{"formula": "tetragonal Al5 Pd2 Pt1", "sg": "#139", "xc": "optPBE-vdW", "cell volume V [Å³]": 240.9, "number of atoms in the cell": 16}
{"formula": "monoclinic Ag1 Pu1 S2", "sg": "#11", "xc": "r2SCAN", "cell volume V [Å³]": 198.2, "number of atoms in the cell": 8, "volume per atom [Å³]": 24.78}
{"formula": "In3Se2S", "sg": "Cm", "xc": "SevenNet-0+D3(BJ) (machine-learned potential)", "cell volume V [Å³]": 683.8, "number of formula units Z": 4, "volume per atom [Å³]": 28.49}
{"formula": "orthorhombic Ge1 La1 Pt2 Sn1", "sg": "#25", "xc": "PBEsol", "cell volume V (Z = 2) [Å³]": 206.9, "volume per atom [Å³]": 20.69}